Simulation summary

crystal & symmetry & functional & remark & magnetic moment [μB per formula unit] \\
\hline
MgZr4Co5 & P4/mmm & r2SCAN & doubtful & 3.68 \\